Simulation summary

Formula	Space group	Case	Theory	Remark	Result
CmAt3	R-3	-	r2SCAN+rVV10	-	E_hull 6 meV/atom; mass per unit volume 7.82 g cm⁻³; total moment μ_tot 0.00 μB per formula unit; formation energy with SOC -1.097 eV atom⁻¹
TiZrSr2O6	P4mm, No. 99	-	r²SCAN	-	ΔE(VB1–VB2) 0.01 eV
yttrium(III) sulfate	R-3c, No. 167	holes	HSE06+SOC	The holes are so heavy that they may hop rather than move in bands, which the calculation assumes	absolute Seebeck coefficient S(T = 600 K) at doping level N = 1e+18 cm⁻³ 821 μV/K; absolute Seebeck coefficient S(T = 600 K) at doping level N = 1e+19 cm⁻³ 623 μV/K; absolute Seebeck coefficient S(T = 600 K) at doping level N = 1e+20 cm⁻³ 425 μV/K; absolute Seebeck coefficient S(T = 600 K) at doping level N = 1e+21 cm⁻³ 228 μV/K
Sr3TaN3	Cmcm	-	BLYP	-	calculated E_g (direct) 1.351 eV
C9H9ClO3	P21	-	r2SCAN+rVV10	-	conduction-band effective mass 9.90 m_0
MoTiZr	Imma, No. 74	-	r²SCAN	-	real dielectric function ε_1(633 nm) 4.4; imaginary part of the relative permittivity at 633 nm 32
Y2C(10-14) (R-3m) on InN(10-10) (P6_3mc), fit 3	-	-	r2SCAN+rVV10	-	closest atomic contact across the interface 2.30 Å; interfacial dipole -1.27 eV
InRh5Ca2Si2	P4/mbm, No. 127	-	r²SCAN	-	number of 3p electrons per silicon atom in filled states 2.8; band center ε_3p − E_F of occupied Si states -4.19 eV
Cd4TeSeS2	I-42m, No. 121	v_Te center	DD-RSH-CAM	further charges may be stable	(+2/0) transition level above the valence band 1.36 eV; (+2/0) transition level below the conduction band 0.67 eV
BaInI3	P63/m	-	r²SCAN	-	mass per unit volume 5.24 g cm⁻³; formation energy ΔE_cp relative to the most competing phases 1 meV/atom; cohesive energy E_c 3.11 eV atom⁻¹
Sn2Nb	I4/mcm, No. 140	-	AM05	-	near-Fermi-level density of states (DOS, window half-width ≈ 0.2 eV) 0.629 states/eV per atom
Gd2CuSe4O12	P2_1/c, No. 14	-	r²SCAN	-	effective DOS N_v (T = 300 K) 1.6e+20 cm^-3; ΔE to next VB (same spin) 0.06 eV; energy separation between the spin-up and spin-down valence-band maxima 0.52 eV